{"compound": "BaAu2BiSb(100) surface", "space_group": "P4/nmm, tetragonal", "system": "t_film = 7.4 Å", "method": "LDA", "work function φ [eV]": 3.98}
{"compound": "Nb3WSe2S6(010) surface", "space_group": "Imm2, orthorhombic", "system": "Se termination above S", "method": "r2SCAN+rVV10", "work function φ [eV]": 5.80}
{"compound": "Sr3Hg2(110) surface", "space_group": "P4/mbm, tetragonal", "system": "half a layer of Sr termination above Sr", "method": "r²SCAN", "work function φ [eV]": 2.58}
{"compound": "In6SbO12", "space_group": "R-3", "system": "(21-34) surface, ending in InO3 over In4SbO6", "method": "r²SCAN", "work function φ [eV]": 6.54}